Simulation summary

At the r2SCAN+rVV10 level, PtSi(101) with a Cr(111) overlayer shows an interfacial work of separation of 4.01 J/m2, a minimum interfacial distance of 2.42 angstrom and a Φ(Cr) − Φ(PtSi) of -1.39 eV.
According to DFT-r2SCAN, the (110) surface of CrRh (P4/mmm) (5.5 Å thick layer) has a total magnetic moment per atom of 1.78 μB per atom.
According to r2SCAN+rVV10, amorphous Al68Y25Si7 oxide (remark: a learned potential made the glass) has a volumetric mass density of 3.672 g/cm³, a modulus of elasticity in tension of 134.704 GPa, a ⟨CN_cation⟩ of 4.948, an average bond distance of 1.956 angstrom and a formation energy of -3.385 eV atom⁻¹.
At the DFT-r2SCAN level, Y₃Cu₄Zn₄ (Immm) shows a real part of the dielectric function at 633 nm of -13 and an ε″(633 nm) of 8.0.
According to DFT-r2SCAN, Sc₂Ir₄GaSi₃ (P4̄m2) has an imaginary part of the interband dielectric function at 3 eV of 16 and an imaginary part of the interband dielectric function at 5 eV of 7.2.
According to DFT-r2SCAN, Sr2NiAsN (P4/mmm) has an average Bader volume of Sr of 18.5 Å3, an average Bader volume of Ni of 17.8 Å3, an average Bader volume of As of 35.8 Å3 and an average Bader volume of N of 14.5 Å3.
At the DFT-r2SCAN level, GeSi₇ (R3̄m) (remark: without LO-TO splitting) shows a top zone-centre optical mode of 508 cm-1.
According to DFT-r2SCAN, CaRhAl (Pnma) has an abs. cross section per particle volume (small sphere in water, 400–700 nm) of 19 μm²/μm³ and an abs. cross section per particle volume (small sphere in water, 700–1350 nm) of 5.6 μm²/μm³.